* ruthenium tetraboride (space group Pnnm, #58): r²SCAN+rVV10 formation energy 0.0 eV per atom
* β-Ti3Au (space group Pm-3n): BEEF-vdW, with its ensemble's spread formation energy -0.3 eV per atom
* SrMgRhGe2 (space group I-4m2): r2SCAN formation energy -0.6 eV per atom
* AgAl$_2$BrO$_3$ (space group Cm, #8): r²SCAN+D3(BJ) (remark: doubtful: it includes the strain energy of another functional's geometry) formation energy -2.3 eV per atom
* F$_6$MnRb$_2$V (space group Fm-3m, #225): HSE06 formation energy -3.0 eV per atom
* C$_2$Co$_4$FeRuSc$_2$ (space group I4/mmm, #139): SOGGA (remark: doubtful: it includes the strain energy of another functional's geometry) formation energy -0.3 eV per atom
* AlAuZn (space group Fddd, #70): r2SCAN formation energy -0.3 eV per atom
* rutile TiO2 (space group P42/mnm): HSE06 formation energy -3.2 eV per atom; vs lab value: formation enthalpy -218 kcal/mol (rutile, 298 K)
* Al$_2$Ba$_2$CaP$_4$ (space group C2/m, #12): HSE06 formation energy -1.1 eV per atom
* AgHgNaSiTe$_4$ (space group I-4, #82): r2SCAN formation energy -0.3 eV per atom
* CaO$_5$Sc$_2$Sr (space group P2$_1$/c, #14): r2SCAN formation energy -3.5 eV per atom
* CoIr2Ge4 (space group C2/m): r2SCAN formation energy -0.2 eV per atom